{"formula": "Li2PuN2", "sg": "P-3m1", "xc": "r²SCAN", "percentage of solar radiation absorbed by an opaque slab [%]": 73, "luminous transmittance of a 10 nm thick film [%]": 67, "mean interband ε″ (800–2500 nm)": 7.4}
{"formula": "Bi2 Ca1 O9 Sr3", "sg": "P-1, triclinic", "xc": "r²SCAN", "incompressibility [GPa]": 111}
{"formula": "Pt5 W1", "sg": "P4/mmm, tetragonal", "case": "pressure: 15 GPa", "xc": "r²SCAN", "average DOS within approximately ±0.2 eV of the Fermi level [states/eV per atom]": 1.069}
{"formula": "BaCuAlSi2", "sg": "I-4m2", "case": "+0.8% uniaxial strain along [001]", "xc": "r²SCAN+SOC", "average DOS within approximately ±0.2 eV of the Fermi level [states/eV per atom]": 0.210, "E(ε) − E(0) [meV atom⁻¹]": 0.447, "uniaxial stress σ (positive in tension) [GPa]": 0.771}
{"formula": "Ba2 F6 Pd1", "sg": "Cmce, orthorhombic", "xc": "r²SCAN", "energy above the ground-state hull [meV atom⁻¹]": 0.0, "cohesive energy of the solid [eV atom⁻¹]": 4.77, "density [g cm⁻³]": 5.01}
{"formula": "Ge4 Ir4 Nb3", "sg": "Immm, orthorhombic", "xc": "GGA-PBEsol", "cell volume per atom [Å³/atom]": 16}
{"formula": "Ru2 Si1", "case": "(010)-oriented film, thickness ≈ 8 Å", "xc": "GGA-PBEsol", "average DOS within approximately ±0.2 eV of the Fermi level [states/eV per atom]": 0.764}
{"formula": "Cs2ZrF6", "sg": "P-3m1", "case": "Sc on Zr's site", "xc": "r²SCAN with HSE06 band edges", "remark": "further charges may be stable", "number of singly occupied orbitals in the 0 charge state": 1, "number of singly occupied orbitals in the -1 charge state": 0.00}
{"formula": "Li2(OH)I", "sg": "Pnma", "case": "Ho on Li's site", "xc": "r²SCAN with HSE06 band edges", "number of unpaired electrons outside 4f shells in charge state +2": 0.00, "number of unpaired electrons outside 4f shells in charge state +1": 1, "number of unpaired electrons outside 4f shells in charge state -1": 1}
{"formula": "Ca1 O6 Sr5", "sg": "C2/m, monoclinic", "case": "hole carriers", "xc": "HSE06 with spin–orbit coupling", "absolute Seebeck coefficient S(T = 900 K) at doping level N = 1e+18 cm⁻³ [μV K⁻¹]": 863, "absolute Seebeck coefficient S(T = 900 K) at doping level N = 1e+19 cm⁻³ [μV K⁻¹]": 664, "absolute Seebeck coefficient S(T = 900 K) at doping level N = 1e+20 cm⁻³ [μV K⁻¹]": 466, "absolute Seebeck coefficient S(T = 900 K) at doping level N = 1e+21 cm⁻³ [μV K⁻¹]": 272}
{"formula": "tongbaite (Cr₃C₂)", "xc": "r²SCAN", "single-crystal elastic constant C11 [GPa]": 437, "single-crystal elastic constant C12 [GPa]": 106, "single-crystal elastic constant C13 [GPa]": 154, "single-crystal elastic constant C22 [GPa]": 555, "single-crystal elastic constant C23 [GPa]": 105, "single-crystal elastic constant C33 [GPa]": 439}
{"formula": "W2MoS6", "sg": "P-6m2", "xc": "r²SCAN and r²SCAN+rVV10", "remark": "signs depend on the cell's orientation", "ionic part of the EO coefficient r22 [pm/V]": -0.01}